Calculated properties

Within r²SCAN+rVV10, CsGaCl3 [P-1] is found to have a 5p orbital population per Cs atom (occupied states) of 6.0, a Cs 5p-band center vs. VBM (occupied states) of -6.76 eV, a 4s orbital population per Ga atom (occupied states) of 1.0, a Ga 4s-band center vs. VBM (occupied states) of -6.23 eV, a 4p orbital population per Ga atom (occupied states) of 1.6 and a 3p orbital population per Cl atom (occupied states) of 5.5.
Within r²SCAN, Sc2InAl2N5 [C2/m] is found to have a cell volume per atom of 10.5 Å^3/atom.